compound & symmetry & case & functional & lowest ω_opt(Γ) (< 0 if imaginary) [1/cm] \\
\hline
HfZrPtSe6 & No. 156 & (0001)-plane biaxial strain: +1%, cell clamped out of plane & rVV10 & 19.38 \\
LiRuF6 & No. 149 & biaxial ε∥ = +1.2%, (0001) plane & DFT (r2SCAN) & 126.1 \\
InCrO2 & No. 166 & biaxial ε∥ = +1.5%, (11-20) plane & DFT (PBEsol) & 60.47 \\
BaSb4 & No. 14 & - & DFT (PBEsol) & -25.31 \\